Calculated properties

compound  symmetry  theory  result
Zr₄Mn₇Ge₆  Im-3m, #229  r²SCAN  imaginary part of the interband dielectric function at 3 eV 15; imaginary part of the interband dielectric function at 5 eV 12
YZrRu  P-62m  r²SCAN  imaginary part of the interband dielectric function at 3 eV 20; imaginary part of the interband dielectric function at 5 eV 7.2
Y₂Ir₄ZnSn₃  P-4m2, #115  r²SCAN  imaginary part of the interband dielectric function at 0.5 eV 62; imaginary part of the interband dielectric function at 0.75 eV 34; imaginary part of the interband dielectric function at 1 eV 26; imaginary part of the interband dielectric function at 1.25 eV 22; imaginary part of the interband dielectric function at 1.5 eV 21; imaginary part of the interband dielectric function at 2 eV 18
Zr₂Ti₂In  I4/mmm, #139  r²SCAN  imaginary part of the interband dielectric function at 0.5 eV 43; imaginary part of the interband dielectric function at 0.75 eV 32; imaginary part of the interband dielectric function at 1 eV 39; imaginary part of the interband dielectric function at 1.25 eV 41; imaginary part of the interband dielectric function at 1.5 eV 33; imaginary part of the interband dielectric function at 2 eV 21
BaCaMg6  Amm2  r²SCAN  imaginary part of the interband dielectric function at 0.5 eV 127; imaginary part of the interband dielectric function at 0.75 eV 57; imaginary part of the interband dielectric function at 1 eV 41; imaginary part of the interband dielectric function at 1.25 eV 30; imaginary part of the interband dielectric function at 1.5 eV 20; imaginary part of the interband dielectric function at 2 eV 8.7
HgSn₂As₂  R-3m, #166  r²SCAN+rVV10  imaginary part of the interband dielectric function at 0.5 eV 44; imaginary part of the interband dielectric function at 0.75 eV 26; imaginary part of the interband dielectric function at 1 eV 12; imaginary part of the interband dielectric function at 1.25 eV 9.5; imaginary part of the interband dielectric function at 1.5 eV 10; imaginary part of the interband dielectric function at 2 eV 20
ZrSb2  I4/mcm  r²SCAN  imaginary part of the interband dielectric function at 3 eV 20; imaginary part of the interband dielectric function at 5 eV 12
Ag₂Al  P2₁/m, #11  r²SCAN  imaginary part of the interband dielectric function at 3 eV 12; imaginary part of the interband dielectric function at 5 eV 3.2
BaGa2Ge2  Cmcm  r²SCAN  imaginary part of the interband dielectric function at 0.5 eV 15; imaginary part of the interband dielectric function at 0.75 eV 11; imaginary part of the interband dielectric function at 1 eV 11; imaginary part of the interband dielectric function at 1.25 eV 13; imaginary part of the interband dielectric function at 1.5 eV 20; imaginary part of the interband dielectric function at 2 eV 31
Ca₂Pt₆Si₃  P-62m, #189  r²SCAN  imaginary part of the interband dielectric function at 3 eV 14; imaginary part of the interband dielectric function at 5 eV 4.6
palladium(II) selenide  P6₃/mmc, #194  r²SCAN  imaginary part of the interband dielectric function at 3 eV 4.8; imaginary part of the interband dielectric function at 5 eV 4.7
YIrGe  P-62m, #189  r²SCAN  imaginary part of the interband dielectric function at 0.5 eV 17; imaginary part of the interband dielectric function at 0.75 eV 19; imaginary part of the interband dielectric function at 1 eV 17; imaginary part of the interband dielectric function at 1.25 eV 22; imaginary part of the interband dielectric function at 1.5 eV 19; imaginary part of the interband dielectric function at 2 eV 12
Ca₂ScAlO  P4/mmm, #123  r²SCAN  imaginary part of the interband dielectric function at 0.5 eV 23; imaginary part of the interband dielectric function at 0.75 eV 20; imaginary part of the interband dielectric function at 1 eV 17; imaginary part of the interband dielectric function at 1.25 eV 18; imaginary part of the interband dielectric function at 1.5 eV 19; imaginary part of the interband dielectric function at 2 eV 19
SrNi₂P₄  I4/mmm, #139  r²SCAN  imaginary part of the interband dielectric function at 3 eV 9.2; imaginary part of the interband dielectric function at 5 eV 6.9
LaPdAl  Pbcm  r²SCAN  imaginary part of the interband dielectric function at 3 eV 9.5; imaginary part of the interband dielectric function at 5 eV 7.4
Ag4Zn5Ga  P4/mmm  r²SCAN  imaginary part of the interband dielectric function at 3 eV 6.4; imaginary part of the interband dielectric function at 5 eV 2.8
MnFe₂Ru  I4/mmm, #139  r²SCAN  imaginary part of the interband dielectric function at 0.5 eV 58; imaginary part of the interband dielectric function at 0.75 eV 58; imaginary part of the interband dielectric function at 1 eV 37; imaginary part of the interband dielectric function at 1.25 eV 26; imaginary part of the interband dielectric function at 1.5 eV 25; imaginary part of the interband dielectric function at 2 eV 35
TiFe₄Au  F-43m, #216  r²SCAN  imaginary part of the interband dielectric function at 0.5 eV 77; imaginary part of the interband dielectric function at 0.75 eV 74; imaginary part of the interband dielectric function at 1 eV 60; imaginary part of the interband dielectric function at 1.25 eV 36; imaginary part of the interband dielectric function at 1.5 eV 39; imaginary part of the interband dielectric function at 2 eV 23
MgSn₃  I4/mmm, #139  r²SCAN  imaginary part of the interband dielectric function at 0.5 eV 114; imaginary part of the interband dielectric function at 0.75 eV 76; imaginary part of the interband dielectric function at 1 eV 58; imaginary part of the interband dielectric function at 1.25 eV 58; imaginary part of the interband dielectric function at 1.5 eV 60; imaginary part of the interband dielectric function at 2 eV 28
Ba₂AuZn₆Al  C2/m, #12  r²SCAN  imaginary part of the interband dielectric function at 0.5 eV 72; imaginary part of the interband dielectric function at 0.75 eV 51; imaginary part of the interband dielectric function at 1 eV 38; imaginary part of the interband dielectric function at 1.25 eV 35; imaginary part of the interband dielectric function at 1.5 eV 34; imaginary part of the interband dielectric function at 2 eV 19
Pd₈AuAl₂  Immm, #71  r²SCAN  imaginary part of the interband dielectric function at 3 eV 10; imaginary part of the interband dielectric function at 5 eV 4.5
HfVFe  Imma, #74  r²SCAN  imaginary part of the interband dielectric function at 0.5 eV 30; imaginary part of the interband dielectric function at 0.75 eV 37; imaginary part of the interband dielectric function at 1 eV 36; imaginary part of the interband dielectric function at 1.25 eV 35; imaginary part of the interband dielectric function at 1.5 eV 35; imaginary part of the interband dielectric function at 2 eV 32
YHfPt₄Ga₂  P-6m2, #187  r²SCAN  imaginary part of the interband dielectric function at 3 eV 12; imaginary part of the interband dielectric function at 5 eV 8.1
Y₈ZnTe₄Se₃  R-3m, #166  r²SCAN+rVV10  imaginary part of the interband dielectric function at 3 eV 4.8; imaginary part of the interband dielectric function at 5 eV 8.1
Sc₇Rh₂Se₂  Imm2, #44  r²SCAN  imaginary part of the interband dielectric function at 3 eV 11; imaginary part of the interband dielectric function at 5 eV 7.5
CsTl2ZrBr8  P2/m  r²SCAN+rVV10  imaginary part of the interband dielectric function at 0.5 eV 0.00; imaginary part of the interband dielectric function at 0.75 eV 0.01; imaginary part of the interband dielectric function at 1 eV 0.07; imaginary part of the interband dielectric function at 1.25 eV 0.09; imaginary part of the interband dielectric function at 1.5 eV 0.14; imaginary part of the interband dielectric function at 2 eV 0.08
CrMn₂Ni  P4/mmm, #123  r²SCAN  imaginary part of the interband dielectric function at 3 eV 18; imaginary part of the interband dielectric function at 5 eV 7.1
MoPt₆Cu  P4/mmm, #123  r²SCAN  imaginary part of the interband dielectric function at 3 eV 18; imaginary part of the interband dielectric function at 5 eV 5.7
Hf₂Al  I4/mcm, #140  r²SCAN  imaginary part of the interband dielectric function at 3 eV 13; imaginary part of the interband dielectric function at 5 eV 7.7
VP3  Imm2  r²SCAN  imaginary part of the interband dielectric function at 0.5 eV 26; imaginary part of the interband dielectric function at 0.75 eV 14; imaginary part of the interband dielectric function at 1 eV 13; imaginary part of the interband dielectric function at 1.25 eV 14; imaginary part of the interband dielectric function at 1.5 eV 16; imaginary part of the interband dielectric function at 2 eV 16
Sc₆Ag₅Zn  Immm, #71  r²SCAN  imaginary part of the interband dielectric function at 0.5 eV 57; imaginary part of the interband dielectric function at 0.75 eV 18; imaginary part of the interband dielectric function at 1 eV 9.1; imaginary part of the interband dielectric function at 1.25 eV 10; imaginary part of the interband dielectric function at 1.5 eV 8.6; imaginary part of the interband dielectric function at 2 eV 7.0
Y₄Rh₂Pt  R-3m, #166  r²SCAN  imaginary part of the interband dielectric function at 0.5 eV 52; imaginary part of the interband dielectric function at 0.75 eV 38; imaginary part of the interband dielectric function at 1 eV 28; imaginary part of the interband dielectric function at 1.25 eV 23; imaginary part of the interband dielectric function at 1.5 eV 21; imaginary part of the interband dielectric function at 2 eV 18